{"compound": "LaWN3", "space_group": "R3c", "method": "r2SCAN", "bulk modulus [GPa]": 182}
{"compound": "MnCoRhAl", "space_group": "F-43m", "method": "r2SCAN", "states at the Fermi level [per eV per atom]": 0.32}
{"compound": "tetragonal Ag₂CuSiTe₄", "space_group": "I-4", "method": "r²SCAN+rVV10", "absorption of a small sphere in water (400 to 700 nm) [μm²/μm³]": 6.8, "absorption of a small sphere in water (700 to 1350 nm) [μm²/μm³]": 12}
{"compound": "rhombohedral CaMnSe₂", "space_group": "R-3m", "method": "r2SCAN", "vibrational free energy (50 K) [meV/atom]": 25, "vibrational free energy (100 K) [meV/atom]": 20, "vibrational free energy (200 K) [meV/atom]": -2, "vibrational free energy (298 K) [meV/atom]": -36, "vibrational free energy (600 K) [meV/atom]": -182, "vibrational free energy (1000 K) [meV/atom]": -437}